DFT results

As measured, CoO (halite, Fm-3m) has a density of 6.45 g/cm³ (calculated from molar volume). CoO (space group R-3m) was studied in r2SCAN+U, where its energy above hull equals 0.0 meV/atom and its density equals 6.43 g/cm³.
Within r²SCAN, cubic Yb3KF10 is found to have an energy above hull of 0.0 meV/atom, a cohesive energy of 5.13 eV/atom, a density of 6.74 g/cm³ and a formation energy with spin-orbit coupling of -4.036 eV/atom.
Within r2SCAN+rVV10, SnFr2TeSe2 (space group C2/m) is found to have an energy above hull of 0.0 meV/atom, a density of 5.48 g/cm³ and a formation energy with spin-orbit coupling of -0.996 eV/atom.
RbWO8P2 (space group P21/c) was studied in r2SCAN+U, where its energy above hull equals 0.0 meV/atom and its density equals 4.24 g/cm³.
Within r2SCAN+rVV10, K2Ag2TiS4 (space group C222) is found to have an energy above hull of 0.0 meV/atom, a cohesive energy of 3.95 eV/atom and a density of 3.53 g/cm³.
Within r2SCAN+rVV10, C10H4Cl5NO2S (space group P-1) is found to have an energy above hull of 410 meV/atom, a cohesive energy of 4.66 eV/atom and a density of 1.86 g/cm³.
NpNdBaO6 (space group P-31c) was studied in r²SCAN (remark: 4f levels left out), where its energy above hull equals 105 meV/atom and its density equals 6.21 g/cm³.
Within r2SCAN+rVV10, TmPbRbBr6 (space group P312) (remark: 4f levels left out) is found to have an energy above hull of 28 meV/atom, a density of 4.55 g/cm³ and a formation energy with spin-orbit coupling of -1.705 eV/atom.
NbBiBaO6 (space group P-31c) was studied in r²SCAN, where its energy above hull equals 62 meV/atom, its cohesive energy equals 5.34 eV/atom, its density equals 5.94 g/cm³ and its formation energy with spin-orbit coupling equals -2.202 eV/atom.
Experimentally, ZnO (P63mc) has a cohesive energy of 728.18 kJ/mol (standard enthalpy of atomisation at 298 K). Experimentally, ZnO (hexagonal (6mm), P63mc) has a density of 5.68 g/cm³ (single crystal). ZnO (space group Pnma) was studied in r²SCAN, where its energy above hull equals 48 meV/atom, its cohesive energy equals 3.74 eV/atom and its density equals 5.60 g/cm³.
SrCs2Br3Cl (space group Immm) was studied in r2SCAN+rVV10, where its energy above hull equals 45 meV/atom, its cohesive energy equals 3.62 eV/atom and its density equals 3.53 g/cm³.
RbInPu2Br8 (space group P2/m) was studied in r2SCAN+rVV10, where its energy above hull equals 85 meV/atom, its cohesive energy equals 3.58 eV/atom, its density equals 4.83 g/cm³ and its formation energy with spin-orbit coupling equals -1.660 eV/atom.